{"compound": "Y3Ru2Ni", "space_group": "P4/mmm", "system": "(110) biaxial strain, ε = +2%", "method": "DFT (PBEsol)", "lowest optical phonon at the zone centre (negative if imaginary) [cm⁻¹]": 61.93}
{"compound": "MnSn(BO3)2", "space_group": "R-3", "method": "r2SCAN+U", "mean spins with what they induce (Mn) [μB]": 5}
{"compound": "AgBr5", "space_group": "P21/m", "method": "r2SCAN+rVV10 shifted to the HSE06 gap", "calculated onset above band gap [eV]": 0.26, "onset of direct absorption at 10 per μm [eV]": 2.73, "direct absorption at 589 nm [per μm]": 0.00, "efficiency of an ideal solar cell 0.5 μm thick by direct absorption [%]": 8.3}
{"compound": "Mg5In3", "space_group": "Cmmm", "method": "r2SCAN meta-GGA", "interband ε2 (3 eV)": 6.2, "interband ε2 (5 eV)": 1.0}
{"compound": "α-CsSO2F", "space_group": "Pnma", "method": "r2SCAN meta-GGA", "electronic permittivity": 2.30, "ionic permittivity": 3.24, "refractive index": 1.52, "birefringence": 0.056, "reflectance below the gap": 0.042, "electronic polarisability [Å³ per formula unit]": 7.60}
{"compound": "Na2MnGeO4", "space_group": "Pc", "method": "r2SCAN meta-GGA", "largest longitudinal piezoelectric strain coefficient [pC/N]": 18.0, "largest longitudinal piezoelectric stress coefficient [C/m²]": 0.90, "largest transverse coefficient e31,f of a clamped film [C/m²]": 1.00, "hydrostatic piezoelectric coefficient [pC/N]": 2.7, "largest piezoelectric shear coefficient [pC/N]": 25.1}
{"compound": "a-Hf2Si2N2O5", "system": "Cu(i) center", "method": "HSE06 hybrid DFT", "remark": "this method missed its lab check in oxides; a learned potential made the glass; only 3 of 6 sites gave a value", "standard deviation over sites of the vertical level above valence band (charge +1 to +2) [eV]": 0.54}
{"compound": "Ba6PtAs2", "space_group": "C2/m", "method": "r2SCAN+rVV10", "elastic constant (C11) [GPa]": 17.9, "elastic constant (C12) [GPa]": 8.8, "elastic constant (C13) [GPa]": 13.3, "elastic constant (C22) [GPa]": 32.1, "elastic constant (C23) [GPa]": 7.7, "elastic constant (C33) [GPa]": 19.7}
{"compound": "Fm-3m LiF(100) on P63/mmc MoSe2(0001), fit 2", "method": "r2SCAN+rVV10", "work of separation [J/m²]": 0.293, "shortest distance across [Å]": 3.05, "interface dipole [eV]": -0.299}
{"compound": "ZnFeTi(PO4)3", "space_group": "R3c", "method": "r2SCAN+U and HSE06", "electronic permittivity": 3.29, "ionic permittivity": 8.19, "refractive index": 1.81, "birefringence": 0.000, "reflectance below the gap": 0.084, "electronic polarisability [Å³ per formula unit]": 22.4}
{"compound": "CsTiBr3", "space_group": "C2/m", "method": "r2SCAN+U+rVV10", "net moment [μB per atom]": 0.0}
{"compound": "MgAl2O4 spinel", "space_group": "Fd-3m", "system": "O vacancy", "method": "DD-RSH-CAM", "remark": "further charges may be stable", "zero phonon line (hole capture at charge +1) [eV]": 5.01, "mean phonon energy (hole capture at charge +1) [meV]": 70}
{"compound": "Cs3RhF6", "space_group": "C2/m", "method": "DFT (PBEsol)", "remark": "doubtful", "hole mass (harmonic mean over directions) [m_e]": 9.290}
{"compound": "MnPdPt", "space_group": "I4/mmm", "method": "r2SCAN meta-GGA", "density [g/cm³]": 13.27, "energy above competing phases [meV/atom]": 10, "cohesive energy [eV/atom]": 4.86, "states at Fermi level [per eV per atom]": 0.55}
{"compound": "DyNi12B6", "space_group": "R-3m", "method": "r2SCAN meta-GGA", "electrons per atom (filled shells, Dy 5d)": 2.0, "band centre from the Fermi level (filled shells, Dy 5d) [eV]": -3.23, "electrons per atom (filled shells, Ni 3d)": 8.8, "band centre from the Fermi level (filled shells, Ni 3d) [eV]": -2.53, "electrons per atom (filled shells, B 2p)": 2.7, "band centre from the Fermi level (filled shells, B 2p) [eV]": -4.72}
{"compound": "BaSbTe3", "space_group": "P212121", "method": "r2SCAN+rVV10 shifted to the HSE06 gap", "refractive index at 589 nm (along a)": 3.73, "refractive index at 589 nm (along b)": 4.14, "refractive index at 589 nm (along c)": 3.86}
{"compound": "interface between CoSi and Si(111), with interfacial Pt", "method": "r2SCAN with HSE06 band edges", "remark": "this method failed its lab check", "electron barrier [eV]": 0.65, "hole barrier [eV]": 0.47}
{"compound": "Mg8RuPt2", "space_group": "Immm", "method": "r2SCAN meta-GGA", "field gradient Vzz (Ru) [×10²¹ V/m²]": -5.90, "quadrupole coupling size (Ru) [MHz]": 65.7, "highest NQR line (Ru) [MHz]": 19.5}
{"compound": "CdSeO3", "space_group": "Pnma", "method": "r2SCAN meta-GGA", "mean Bader charge (Cd) [e]": 1.39, "mean Bader charge (Se) [e]": 2.06, "mean Bader charge (O) [e]": -1.15}
{"compound": "Nb4MoRu3", "space_group": "Pmmm", "method": "r2SCAN meta-GGA", "elastic constant (C11) [GPa]": 311, "elastic constant (C12) [GPa]": 203, "elastic constant (C13) [GPa]": 194, "elastic constant (C22) [GPa]": 347, "elastic constant (C23) [GPa]": 189, "elastic constant (C33) [GPa]": 352}
{"compound": "AgSeS5", "space_group": "P-1", "method": "r2SCAN+rVV10", "energy above hull [meV/atom]": 120, "cohesive energy [eV/atom]": 2.96, "density [g/cm³]": 3.20}
{"compound": "rock-salt ZrC", "space_group": "Fm-3m", "system": "C migration by the vacancy mechanism, path: the easiest", "method": "r2SCAN on a learned potential's paths", "migration barrier [eV]": 3.93}
{"compound": "CaTe2O5", "space_group": "Pbcn", "system": "at 300 K", "method": "r2SCAN meta-GGA", "lattice thermal conductivity within one 100 nm grain (a) [W/(m K)]": 1.3, "lattice thermal conductivity within one 100 nm grain (b) [W/(m K)]": 0.87, "lattice thermal conductivity within one 100 nm grain (c) [W/(m K)]": 1.2}
{"compound": "tetragonal InGaAs2(112) [zincblende (110)] grown on tetragonal CuGaTe2(110), fit 2", "method": "r2SCAN+rVV10 with HSE06 band edges", "remark": "not checked against measurements", "valence offset (film less substrate) [eV]": -0.14, "conduction offset (film less substrate) [eV]": -0.78}
{"compound": "CuSbTeSe", "space_group": "Pnma", "system": "temperature: 600, bands: hse06, carriers: electrons, doping: 19", "method": "AMSET without the carriers' screening of phonons (r2SCAN's bands fitted to HSE06's, with spin-orbit coupling)", "mobility of electrons at 600 K by AMSET [cm²/(V s)]": 44, "mobility of electrons at 600 K by AMSET along the second-best axis [cm²/(V s)]": 36, "share of polar phonons in the pure crystal's scattering of electrons at 600 K [%]": 93, "rate at which polar phonons scatter electrons in the pure crystal at 600 K [per ps]": 75.5, "mobility with 10¹⁹ electrons per cm³ at 600 K by AMSET [cm²/(V s)]": 40, "conductivity with 10¹⁹ electrons per cm³ at 600 K by AMSET [S/cm]": 64}
{"compound": "ordered Cd0.5Zn0.5Se", "space_group": "P3m1", "system": "In(Cd) center", "method": "DD-RSH-CAM", "transition level above valence band (+1/0) [eV]": 2.29, "transition level below conduction band (+1/0) [eV]": 0.02}
{"compound": "Fe2Bi3", "space_group": "R-3c", "method": "r2SCAN meta-GGA", "states at Fermi level with spin-orbit coupling [per eV per atom]": 0.56}
{"compound": "TiNi9Al2", "space_group": "P4/mmm", "method": "r2SCAN+SOC", "spin magnetisation [T]": 0.14}
{"compound": "UO2Br2", "space_group": "Pnma", "method": "r2SCAN+SOC", "valence spin splitting [meV]": 0.00, "valence spin splitting coefficient α [eV Å]": 0.00, "conduction spin splitting [meV]": 0.00, "conduction spin splitting coefficient α [eV Å]": 0.00}
{"compound": "BaZn2Sn2O7", "space_group": "I4/mmm", "method": "r2SCAN meta-GGA", "vibrational free energy (50 K) [meV/atom]": 56, "vibrational free energy (100 K) [meV/atom]": 54, "vibrational free energy (200 K) [meV/atom]": 43, "vibrational free energy (298 K) [meV/atom]": 23, "vibrational free energy (600 K) [meV/atom]": -76, "vibrational free energy (1000 K) [meV/atom]": -264}
{"compound": "InGa2As3", "space_group": "C2221", "method": "DFT (PBEsol)", "lowest optical phonon at the zone centre (negative if imaginary) [cm⁻¹]": 52.83, "mean lattice thermal conductivity at 300 K [W/(m K)]": 15.32, "mean lattice thermal conductivity at 300 K with a single isotope of each element [W/(m K)]": 15.39}
{"compound": "MnAl2Se2S2", "space_group": "C2", "method": "r2SCAN meta-GGA", "shear modulus [GPa]": 22.9, "Young's modulus [GPa]": 58.1, "Poisson ratio": 0.27, "density [g/cm³]": 3.35, "hydrostatic bulk modulus [GPa]": 42.2, "universal anisotropy index": 1.1}